DFT results

Crystal	Space group	Functional	Result
Y2Pt5Cu5	Pmmm	r2SCAN meta-GGA	energy above the convex hull 23 meV/atom; cohesive energy (E_coh) 5.32 eV/atom; total density of states (TDOS) at EF 0.32 per eV per atom; bare Sommerfeld coefficient 9.0 mJ/(mol K²); density 12.53 g/cc; formation energy with SOC -0.619 eV/atom
NbCrB	Pnma	r2SCAN meta-GGA	energy above the convex hull 86 meV/atom; cohesive energy (E_coh) 5.85 eV/atom; total density of states (TDOS) at EF 0.40 per eV per atom; bare Sommerfeld coefficient 2.79 mJ/(mol K²); density 7.53 g/cc
InGa2F9	P321	r2SCAN meta-GGA	phonon entropy Sph(50 K) 19 J/(mol K); phonon entropy Sph(100 K) 72 J/(mol K); phonon entropy Sph(200 K) 182 J/(mol K); phonon entropy Sph(298 K) 274 J/(mol K); phonon entropy Sph(600 K) 461 J/(mol K); phonon entropy Sph(1000 K) 608 J/(mol K)
CaGaF5	C2/c	r2SCAN meta-GGA	phonon entropy Sph(50 K) 14.0 J/(mol K); phonon entropy Sph(100 K) 47.6 J/(mol K); phonon entropy Sph(200 K) 115.5 J/(mol K); phonon entropy Sph(298 K) 170.1 J/(mol K); phonon entropy Sph(600 K) 280.7 J/(mol K); phonon entropy Sph(1000 K) 367.5 J/(mol K)